formula & space group & case & method & remark & result \\
\hline
Ag$_2$PbSeS & No. 108 & - & HSE06 & - & calculated min. direct gap 0.99 eV; calculated E$_g$ (with SOC) 0.46 eV; calculated minimum vertical band gap in the presence of SOC 0.46 eV \\
F-43m GaAs(110) on F-43m ZnSe(110) & - & - & r²SCAN+rVV10 & - & ideal work of adhesion 1.35 J m⁻²; smallest atom-to-atom distance between the two slabs 2.40 Å; dipole at the interface 0.01 eV \\
LaZnAl & P4/nmm & Ga substituting for Al, 1 in 8 & r²SCAN & - & average DOS within approximately ±0.4 eV of the Fermi level 0.688 states/eV per atom \\
Hg3Ni4Si & P4/mmm & at 9 GPa & r²SCAN & doubtful & ρ 13.33 g/cm³ \\
Ba$_5$ZrN$_4$F$_2$(100) & No. 38 & terminated by a half-occupied layer of BaF$_2$ over Ba$_2$N & r²SCAN & - & onset of empty surface states below the bulk CB edge 0.54 eV; direction-averaged surface stress (tensile positive) 0.6 N/m \\
KBaVO$_4$ & No. 62 & - & r²SCAN & has imaginary modes & high-frequency dielectric constant 3.19; ionic dielectric constant ε$_{ion}$ 8.00; refractive index (RI) 1.79; linear birefringence 0.038; below-gap reflectance 0.080; electronic polarisability 12.0 Å³ per formula unit \\
Zr$_2$MoPd & No. 123 & - & BEEF-vdW & - & bulk modulus B 140 GPa \\
PbTcF6 & C2/m & - & r²SCAN & - & Pb 6s orbital occupancy per atom 1.9; mean energy of the filled lead 6s states measured from the valence band edge -5.27 eV; Pb 6p orbital occupancy per atom 0.5; mean energy of the filled lead 6p states measured from the valence band edge -4.94 eV; Tc 4d orbital occupancy per atom 4.5; mean energy of the filled technetium 4d states measured from the valence band edge -3.14 eV \\